Formula & Space group & System & Method & δ$_{IS}$ (Ir, rel. to Ir metal) [mm/s] \\
\hline
YIrIn$_2$ & Cmcm & Mössbauer signal from 193Ir nuclei & r2SCAN & 0.28 \\